Task: estimate the DFT (r2SCAN) result for orthorhombic BaRu2Ge2 in Fddd.
Answer: ħω_ph at 50% of cumulative ρ(77 K) 11 meV

Task: estimate the PBEsol + SOC result for hexagonal Hf6CoBi2 in P-62m.
Answer: ħω_ph at 50% of cumulative ρ(77 K) 7.6 meV

Q: What does DFT (r2SCAN) give for L12 Mg3In in Pm-3m?
A: The ħω_ph at 50% of cumulative ρ(77 K) is 9.5 meV.

Task: estimate the DFT (PBEsol) result for hexagonal Y5Zr3Ni16As12 in P-62m.
Answer: ħω_ph at 50% of cumulative ρ(77 K) 15 meV

Task: estimate the DFT (r2SCAN) result for FeB-type hafnium monosilicide in Pnma.
Answer: ħω_ph at 50% of cumulative ρ(77 K) 15 meV

Q: What does PBEsol + SOC give for tetragonal Zr2Sb in I4/mmm?
A: The ħω_ph at 50% of cumulative ρ(77 K) is 12 meV.

Task: estimate the DFT (r2SCAN) result for DyPt2Si in Pnma.
Answer: ħω_ph at 50% of cumulative ρ(77 K) 8.5 meV

Q: What does DFT (r2SCAN) give for Zr8RhPd3 in P4/mmm?
A: The ħω_ph at 50% of cumulative ρ(77 K) is 9.8 meV.

Q: What does DFT (r2SCAN) give for Y5Si3 in P63/mcm?
A: The ħω_ph at 50% of cumulative ρ(77 K) is 10 meV.

Q: What does PBEsol + SOC give for monoclinic SrCu2Sn2 in C2/m?
A: The ħω_ph at 50% of cumulative ρ(77 K) is 10 meV.